BaLa2Mg3 [P4/mmm, #123] by r²SCAN => unit cell volume 207.7 Å³, number of atoms in the cell 6, volume per atom 34.62 Å³
Au2CuIn3Sn6 [P3m1] by GGA-PBEsol => unit cell volume (Z = 1) 293.0 Å³
Al2O11Si3Sn [P1, #1] by SevenNet-0+D3(BJ) (machine-learned potential) => unit cell volume 231.7 Å³, number of formula units Z 1
BiGa2Sb5Sn2Zn2 [C2, #5] by PET-OMat-S (machine-learned potential) => unit cell volume 780.4 Å³, number of formula units Z 2, volume per atom 32.52 Å³
Br3Cd [C2, #5] by PET-OMAD-S (machine-learned potential) => unit cell volume (Z = 4) 577.0 Å³, volume per atom 36.06 Å³
KLiS [P63/mmc, #194] by DFT-LDA => unit cell volume 126.4 Å³, number of formula units Z 2, volume per atom 21.07 Å³
Ba4BiOTe [Cmcm] by r2SCAN+rVV10 => unit cell volume 1014 Å³, number of atoms in the cell 28, volume per atom 36.22 Å³
ScAu2Ga4 [R-3m] by r²SCAN => unit cell volume (hexagonal axes) 376.4 Å³, number of atoms in the cell 21
Ba2Ir3Li [R-3m, #166] by GGA-PBE => unit cell volume (hexagonal axes, Z = 3) 380.0 Å³
PdAuIn2 [P-3m1] by r2SCAN+D3(BJ)+SOC => unit cell volume (Z = 1) 83.08 Å³
AcK3Te6U2 [C2/m, #12] by r2SCAN+rVV10 => unit cell volume (Z = 2) 920.9 Å³
Mg2O8W3 [P63mc, #186] by HISS (remark: doubtful: the cells may differ in a second way, such as a distortion that only some of them made, so their differences needn't come from the stated change) => unit cell volume 295.8 Å³, number of atoms in the cell 26
Cl3LiMn [R-3, #148] by GGA-PBEsol => unit cell volume (hexagonal axes, Z = 6) 592.9 Å³, volume per atom 19.76 Å³
BrClK2 [R-3m, #166] by DFT-LDA => unit cell volume (hexagonal axes) 362.9 Å³, number of formula units Z 3
AgAlCo [P3m1, #156] by GGA-PBEsol => unit cell volume 41.67 Å³, number of atoms in the cell 3, volume per atom 13.89 Å³
AlAs3In2 [P-3m1, #164] by r²SCAN => unit cell volume (6 atoms) 127.9 Å³